We ran r2SCAN meta-GGA on Ni3Ga3Al [I41/acd] and found that its total magnetic moment is 0.00 μB per formula unit.
We ran r2SCAN meta-GGA on NiRh6Ga5 [Immm] and found that its total magnetic moment is 0.00 μB per formula unit.
When RbBaAuO2 [Cmmm] is calculated with r2SCAN meta-GGA, the total magnetic moment is 0.00 μB per formula unit.
We ran r2SCAN+U on GdTi2O5 [Pbam] and found that its total magnetic moment is 0.00 μB per formula unit.
When Ni18SiSb17 [P-62m] is calculated with r2SCAN meta-GGA, the total magnetic moment is 0.00 μB per formula unit.
When Li2SnS3 [Cc] is calculated with r2SCAN+rVV10, the total magnetic moment is 0.00 μB per formula unit.
We ran r2SCAN meta-GGA on Fe6CuAlC [F-43m] and found that its total magnetic moment is 14.79 μB per formula unit.
We ran r2SCANh on Bi2Mg4O9 [P-3c1] and found that its total magnetic moment is 0.00 μB per formula unit.
We ran r2SCAN meta-GGA on MnPd2As [I4/mmm] and found that its total magnetic moment is 4.07 μB per formula unit.
When YMoS3 [P-31m] is calculated with r2SCAN meta-GGA, the total magnetic moment is 0.00 μB per formula unit.
We ran GGA-PBEsol on CoAg6Cu5 [Immm] (remark: another spin order may be lower) and found that its total magnetic moment is 1.56 μB per formula unit.
We ran r2SCAN meta-GGA on Ti2VN2 [Immm] and found that its total magnetic moment is 0.00 μB per formula unit.